* trigonal MnNi3Ga2 [#164]: r2SCAN volume of the conventional unit cell 72.09 Å³, number of atoms in the cell 6
* tetragonal Rh3Ga2Al [#123]: r2SCAN conventional cell volume 80.48 Å³, number of formula units Z 1
* trigonal Ti14W4B4C17 [#164]: r2SCAN unit cell volume (39 atoms) 386.1 Å³, volume per atom 9.900 Å³
* Cs2KGdCl6 [Fm-3m]: r2SCAN+rVV10 unit-cell volume (40 atoms) 1380 Å³